{"compound": "La₂CuSn₃", "space_group": "Cm", "method": "r2SCAN", "unit cell volume (Z = 2) [Å³]": 317.5}